bcc Rb | SevenNet-0 (machine-learned potential) (remark: doubtful: the result may have an error that comes from the set-up or the analysis) | cell volume V (2 atoms) 207.3 Å³
Rb2YAcO4 (space group P2/m) | r2SCAN | unit-cell volume 153.6 Å³ | number of atoms in the cell 8
Pt5Au (space group P4/mmm) | MS1 | cell volume 90.71 Å³ | number of formula units Z 1
rock salt ZnO (space group Fm-3m) | LDA | unit-cell volume (Z = 4) 74.35 Å³
In5TlBi6 (space group P-4m2) | LDA | unit-cell volume (Z = 1) 346.8 Å³ | volume per atom 28.90 Å³
TiCr3Fe4S8 (space group P-3m1) | PBE (remark: not the ground state; doubtful) | cell volume 234.8 Å³ | number of atoms in the cell 16
HfNiAuAl (space group P-3m1) | PET-OMat-S (machine-learned potential) | volume of the unit cell 132.1 Å³ | number of atoms in the cell 8
rock-salt MnN (space group Fm-3m) | r2SCAN | unit cell volume (8 atoms) 73.44 Å³
As9F (space group P-3) | r2SCAN+rVV10 | cell volume V (60 atoms) 1776 Å³
BiSb (space group P2/m) | PBEsol | cell volume 388.1 Å³ | number of formula units Z 6
CaPd2P2 (space group I4/mmm) | r2SCAN | cell volume V 167.9 Å³ | number of atoms in the cell 10
LiYOSe (space group R3m) | SevenNet-0+D3(BJ) (machine-learned potential) (remark: doubtful: it relaxed to a cell whose proportions differ from the given one's by over 8%) | unit cell volume (hexagonal axes, Z = 3) 197.5 Å³